First-principles data

Nb3Rh (Pm-3n), (221) surface by r2SCAN+rVV10 => work function 3.9 eV